Computed values

1. Co₇Fe₅ [P3m1]: SevenNet-l3i5 (machine-learned potential) polycrystalline shear modulus in the Voigt-Reuss-Hill approximation 106.2 GPa, Young's modulus (Voigt–Reuss–Hill average) 275.5 GPa, elastic stiffness c11 355.0 GPa, elastic stiffness c12 146.1 GPa, elastic stiffness c13 144.7 GPa, elastic stiffness c33 470.8 GPa
2. Ag₄Mg₃La₂ [Cmce]: r²SCAN unscreened intraband plasma energy 2.80 eV, minimum Drude plasma frequency over polarization directions 2.60 eV, lowest plasmon energy 10.12 eV, plasmonic figure of merit −ε′/ε″ at 633 nm 0.90, solar-weighted absorptance of an optically thick sample 32 %, daylight transmittance of a 10 nm film 33 %
3. W2IrNi [P4/mmm], on the lattice of W2IrRh: r²SCAN avg. NN distance r_NN 2.727 Å, mean Ni-site bond distance (CN = 12) 2.730 Å
4. TaNa₂CsSe₃O [Cm], under 2 GPa pressure: RS-DDH calculated band gap 4.2 eV
5. IrTh₂I₂ [C2/m], 193Ir Mössbauer resonance: r2SCAN+rVV10 Ir isomer shift relative to Ir metal 3.94 mm/s
6. AlVB [Cmcm], (010) slab: r²SCAN WF 3.2 eV
7. Li4FeH6 [Im-3m]: r²SCAN Li-site V_zz -0.37 ×10²¹ V/m², asymmetry parameter of the electric field gradient at Li 0.00, Li quadrupolar coupling magnitude 0.356 MHz, highest NQR transition frequency for Li 0.178 MHz, Fe-site V_zz 0.00 ×10²¹ V/m², H-site V_zz 0.78 ×10²¹ V/m²
8. GaInBa₆O₁₀ [I-42m], biaxially strained by +1.5% in the (001) plane: GGA-PBEsol lowest Γ-point phonon frequency excluding acoustic modes (imaginary reported as negative) -64.66 cm-1
9. Ta₇DyO₁₉ [P-6c2]: r²SCAN nearest-neighbour Ta–O distance 1.91 Å, nearest-neighbour Dy–O distance 2.38 Å
10. YInS2 [R-3m]: PET-OMAD-S (machine-learned potential) atomic volume 25 Å^3/atom
11. BaAl(BO₃)F₂ (BABF) [P-62c], Mg dopant on an Al site (Mg_{Al}): r2SCAN with HSE06 band edges zero-phonon energy for electron capture at a centre of charge 0 6.09 eV, Franck–Condon relaxation energy on electron trapping by the 0 charge state 1.58 eV, mean energy of the phonons coupled to electron capture by a center of charge 0 84 meV, Huang–Rhys factor (lower bound) for electron capture in the 0 charge state 18.8, classical barrier for nonradiative electron capture in the 0 charge state 3.23 eV, peak emission energy E_em for electron capture at charge 0 (if radiative) 4.52 eV
12. SnZrSeS₃ [Pmn2₁]: HSE calculated min. direct gap 1.32 eV, calculated E_gap with SO coupling 0.76 eV, calculated smallest direct gap including spin–orbit coupling (SOC) 1.28 eV